| formula | symmetry | method | result | experiment |
|---|---|---|---|---|
| I3RuY3 | P21/m | r2SCAN+rVV10 | mass per unit volume 5.63 g/cc; energy above the lowest-energy combination of other phases -9 meV/atom; E_coh 4.58 eV/atom; D(EF) 0.28 per eV per atom | - |
| Ni3Rb2S4 | P63/mmc | PBE | mass per unit volume 3.65 g/cc; E_coh 3.86 eV/atom | - |
| CaPtSi3 | I4mm | r2SCAN | mass per unit volume 6.04 g/cc; energy above the lowest-energy combination of other phases 10 meV/atom; D(EF) 0.28 per eV per atom | - |
| BeF4Ge | P4/n | r2SCAN+rVV10 | mass per unit volume 3.66 g/cc; E_coh 4.71 eV/atom | - |
| Cu2Te | C2/m | r2SCAN | mass per unit volume 7.14 g/cc; E_coh 3.42 eV/atom; D(EF) 0.228 per eV per atom | Cu2Te (phase not stated): density = 7.27 g/cm³, cohesive energy = 3.18 eV per atom (heats of formation) |
| FeCrVO7 | P-1 | r2SCAN+U | mass per unit volume 3.27 g/cc | - |
| Ba2AgO3Br | Cmcm | r2SCAN | mass per unit volume 5.26 g/cc; energy above the lowest-energy combination of other phases 60 meV/atom; E_coh 4.28 eV/atom | - |
| rock-salt MgS | Fm-3m | PBEsol | mass per unit volume 2.693 g/cc; average nearest-neighbor distance ⟨dNN⟩ 2.590 Å; lattice constant a 5.180 Å; avg. NN distance at the Mg site (6 neighbors) 2.590 Å | density = 2.7 g/cm³, a = 5.2 Å (cubic, 298 K) |
| CuTe3ThTl | Cmcm | r2SCAN+rVV10 | mass per unit volume 7.69 g/cc; energy above the lowest-energy combination of other phases -10 meV/atom; E_coh 4.26 eV/atom | - |
| Lu3P4Y2 | P-3m1 | PBE | mass per unit volume 6.50 g/cc; energy above the lowest-energy combination of other phases 47 meV/atom; E_coh 5.26 eV/atom; D(EF) 0.43 per eV per atom | - |
| β-V2O5 | P21/m | r2SCAN+rVV10 | mass per unit volume 3.87 g/cc; E_coh 5.94 eV/atom | V2O5 (Pmmn): density = 3.35 g/cm³ (298 K), cohesive energy = 5.56 eV per atom |
| Ag3ClS | R32 | r2SCAN | mass per unit volume 5.87 g/cc; energy above the lowest-energy combination of other phases 34 meV/atom; E_coh 2.88 eV/atom | - |
| CdF7KZr | Cmcm | r2SCAN | mass per unit volume 3.95 g/cc; energy above the lowest-energy combination of other phases 16 meV/atom; E_coh 4.80 eV/atom | - |
| Ac2HfSSe4 | Pbam | r2SCAN+rVV10 | mass per unit volume 7.72 g/cc; energy above the lowest-energy combination of other phases 8 meV/atom; E_coh 5.66 eV/atom | - |
| As4CaCsRu4 | P4/mmm | r2SCAN+rVV10 | mass per unit volume 6.97 g/cc; E_coh 4.82 eV/atom; D(EF) 0.374 per eV per atom | - |
| Al3AuIr5Zr | P4/mmm | r2SCAN | mass per unit volume 15.12 g/cc; energy above the lowest-energy combination of other phases 26 meV/atom; E_coh 6.43 eV/atom; D(EF) 0.34 per eV per atom | - |
| RbS5SbY2 | Cmc21 | r2SCAN+rVV10 | mass per unit volume 3.89 g/cc; energy above the lowest-energy combination of other phases 35 meV/atom; E_coh 4.78 eV/atom | - |
| Br4ClCsSr2 | I4/mcm | r2SCAN+rVV10 | mass per unit volume 4.21 g/cc; energy above the lowest-energy combination of other phases 25 meV/atom; E_coh 3.92 eV/atom | - |
| AuNaSn | Pnma | r2SCAN | mass per unit volume 8.04 g/cc; energy above the lowest-energy combination of other phases -47 meV/atom; E_coh 2.97 eV/atom; D(EF) 0.23 per eV per atom | - |
| WIr2 | Cmcm | r2SCAN | mass per unit volume 21.50 g/cc; energy above the lowest-energy combination of other phases 60 meV/atom; E_coh 7.71 eV/atom; D(EF) 0.54 per eV per atom | - |
| Br6Rb2Sn | P4/mnc | PBE | mass per unit volume 3.81 g/cc; energy above the lowest-energy combination of other phases -49 meV/atom; E_coh 2.66 eV/atom | - |
| AsTi | P63/mmc | r2SCAN | mass per unit volume 5.90 g/cc; energy above the lowest-energy combination of other phases -156 meV/atom; E_coh 4.84 eV/atom; D(EF) 0.47 per eV per atom | - |
| GdCu2Sn2 | P4/nmm | r2SCAN | mass per unit volume 8.49 g/cc; energy above the lowest-energy combination of other phases 20 meV/atom; E_coh 4.04 eV/atom; D(EF) 0.30 per eV per atom | - |
| Mn2FeO4 | I41/amd | r2SCAN+U | mass per unit volume 4.96 g/cc; D(EF) 0.52 per eV per atom | - |